crystal; space group; system; functional; result; expt.
Ca8AsP3I4; R-3m; C_{As}, in the growth that favours it most; r2SCAN+rVV10 with HSE06 band edges; "formation energy with Fermi level at valence band top (charge +1) 1.21 eV; formation energy with Fermi level at valence band top (charge 0) 1.58 eV; formation energy with Fermi level at valence band top (charge -1) 2.70 eV"; -
Sr4BiSbO; I4mm; conduction-band electrons; HSE06 + SOC; "highest power factor over relaxation time (with a coefficient of at least 100 microvolt per K, 300 K) 2.5 ×10¹⁰ W/(m K² s); highest power factor over relaxation time (with a coefficient of at least 100 microvolt per K, 600 K) 8.4 ×10¹⁰ W/(m K² s); highest power factor over relaxation time (with a coefficient of at least 100 microvolt per K, 900 K) 23 ×10¹⁰ W/(m K² s)"; -
alpha-SnTe; -; -; r2SCAN+rVV10; "mean linear thermal expansion at 300 K in the full quasi-harmonic approximation by r2SCAN 10.0 10⁻⁶/K; share of the positive part of the expansion at 300 K that modes with a negative Grüneisen parameter cancel, by r2SCAN 27 %"; SnTe (Fm-3m): linear thermal expansion coefficient = 20.8 10⁻⁶/K (300 K)
EuGdSe2; R-3m; -; r2SCAN+rVV10; "reflectance (450 nm) 10 %; reflectance (550 nm) 17 %; reflectance (633 nm) 36 %; reflectance (650 nm) 37 %"; -